First-principles data

r²SCAN+U predicts that YCu3Ni4O12 (Im-3) has a lightness (L*) of 60, a color coordinate a* of 9, a CIELAB yellow-blue coordinate b* of 0.00 and a CIELAB chroma C* of 9.
r²SCAN with HSE06 band edges predicts that chlorine on the oxygen site in Li2PdO2 (Immm) (remark: further charges may be stable) has a luminescence band width at 300 K for capture of a hole by the defect with charge 0 of 0.48 eV.
BLYP predicts that ZrTiN2 (P4mm) has a N(E) within ~0.4 eV of EF of 0.410 states/eV per atom.
r²SCAN + SOC predicts that double perovskite Ca2ScSbO6 has a valence-band spin splitting of 0.00 meV, a coefficient α of the SOC-induced valence-band spin splitting of 0.00 eV Å, a spin-splitting energy ΔE (CB) of 0.00 meV and a spin-splitting strength α in the conduction band of 0.00 eV Å.
r²SCAN+U+rVV10 predicts that MnGe2I6 (P-31m) has a dNN(Mn–I) of 2.93 angstrom and a dNN(Ge–I) of 2.99 angstrom.
r²SCAN+DMFT at 600 K with J = 0.38 eV and a fixed double counting, paramagnetic gives Mn2Ga2C (P63/mmc) (j: 0.38, double counting: fixed, bands: r2scan, kelvin: 600) an energy gap from paramagnetic DMFT of 0.0 eV, a largest long-lived local moment along one axis in paramagnetic DMFT of 0.60 Bohr magnetons and a largest instantaneous local magnetic moment along one axis from DMFT of 1.84 Bohr magnetons.
r2SCAN meta-GGA gives CaMgZn (Cmcm) a lightness (L*) of 90, a color coordinate a* of -2, a CIELAB yellow-blue coordinate b* of 4 and a CIELAB chroma C* of 5.
r2SCAN meta-GGA predicts that the (100) surface of Co2VAl (Fm-3m) (ending in half a plane of Co over VAl) has a magnetic moment within the atomic spheres of the uppermost Co atoms of 0.95 Bohr magnetons.
r²SCAN with HSE06 band edges gives hydrogen in an interstitial position in K3B6O10Br (R3m) (at the chemical potential limit most favorable to the defect) (remark: further charges may be stable) a midgap formation energy of 2.17 eV.
r²SCAN+rVV10 predicts that BaFeS2O8 (P-3m1) (uniaxial [0001] strain of -0.75%) has a maximum local spin moment of 3.607 Bohr magnetons.
r²SCAN+U predicts that MnTi2GeO6 (R3) has a magnetization M of 0.0 Bohr magnetons per atom.
PET-OMat-S+D3(BJ) (machine-learned potential) predicts that WRe2S2Se4 (Cm) has an enthalpy of formation of -0.4 eV/atom.
r2SCAN meta-GGA predicts that Zn2Ti3O8 (R-3m) has an electron effective mass of 0.97 m0.
r2SCAN meta-GGA predicts that Pb3O2Se (Cmcm) has a ρ of 8.19 g/cm3, an energy relative to the most stable decomposition products of 57 meV/atom and a crystal binding energy relative to isolated atoms of 3.78 eV/atom.
r²SCAN+rVV10 gives Ru(0001) on top of orthorhombic perovskite-type LaInO3(100) (remark: this method failed a lab check: a work of adhesion's change between two substrates) a reversible work per unit area to separate the interface into two free surfaces of 2.02 J/m², a Wad (capped at 2γ_metal) of 2.02 J/m² and a contact angle of 112 °.
BLYP predicts that wolframite-type magnesium wolframate (P2/c) (+1% (001) biaxial strain, out-of-plane dimension fixed) (remark: doubtful) has a directionally averaged hole effective mass (harmonic mean) of 3.836 m0.
revTPSS gives YGG garnet a compression modulus of 165 GPa. When it is measured, the bulk modulus is 175 GPa (garnet, single crystal, from measured elastic constants, Brillouin scattering).
r2SCAN meta-GGA gives SrMgSF2 (P4mm) an enthalpy of formation of -3.2 eV/atom.
r2SCAN meta-GGA predicts that Y3Sn2Si2 (C2/m) has an ε2^inter(0.5 eV) of 39, an ε2^inter(0.75 eV) of 32, an ε2^inter(1 eV) of 25, an ε2^inter(1.25 eV) of 20, an ε2^inter(1.5 eV) of 22 and an ε2^inter(2 eV) of 17.
r²SCAN+rVV10 predicts that TaO2(100) on Ta2Se3(10-1) has a work per unit area to separate the interface into two free surfaces of 0.416 J/m², a shortest nearest-neighbor distance across the interface of 2.26 angstrom and a ΔΦ (TaO2 relative to Ta2Se3) of 0.431 eV.
r²SCAN+rVV10 gives Cu2RuS3 (I4/mmm) (remark: the magnetic order is undecided) a magnetization M of 0.0 Bohr magnetons per atom.
r2SCAN meta-GGA gives La3ZnSn2 (Pnma) a density of states at the Fermi level with spin-orbit coupling of 0.39 per eV per atom.
r²SCAN + SOC predicts that Hf5Co4Cu (P4/mmm) has a Cu orbital moment for magnetization along the c axis of 0.006 Bohr magnetons and a μ_orb of Cu (spins ∥ a) of 0.009 Bohr magnetons.
r2SCAN meta-GGA predicts that Y3RhIr2In2Sn (Amm2) has an average interband ε₂ between 800 and 2500 nm of 36.